CeIr2B (P6222) / PBE / net moment 0.00 μB per formula unit
Sc2CrMoN4 (C2) / r2SCAN / net moment 0.00 μB per formula unit
Cu2MnAl Heusler alloy (Fm-3m) / r²SCAN0 (remark: in its own antiferromagnetic order) / net moment 0.00 μB per formula unit
Ta2MnAu9 (P4/mmm) / r2SCAN (remark: doubtful; another spin order may be lower) / net moment 7.89 μB per formula unit
Sc₄Al₂O₉ (P2₁/c, monoclinic) / r2SCAN / net moment 0.00 μB per formula unit
NbVAs₂Te₂ (C2/c, monoclinic) / HSE06 (remark: another spin order may be lower) / net moment 1.74 μB per formula unit
Tl₆IO₁₂ (R3̄, rhombohedral) / r2SCAN / net moment 0.00 μB per formula unit
BaGa₂Te₄ (Fddd, orthorhombic) / r²SCAN+rVV10 / net moment 0.00 μB per formula unit